Crystal; Space group; System; Method; Result
AgGa4Al3(010) surface; C2/m; slab thickness = 5.8 Å; hybrid DFT (HSE06); DOS within ~0.2 eV of E_F 0.303 states/eV per atom
ordered CaZnSi0.5Ge0.5; P-6m2; -; WC; DOS within ~0.2 eV of E_F 0.231 states/eV per atom
W3Mn; Fm-3m; -; DFT-PBEsol; "DOS within ~0.2 eV of E_F 0.913 states/eV per atom; spin polarisation near the Fermi level 35.00 %; Hill-averaged shear modulus G_H 132.9 GPa; VRH Young's modulus 343.7 GPa; elastic stiffness coefficient c11 456.9 GPa; elastic stiffness coefficient c12 187.2 GPa"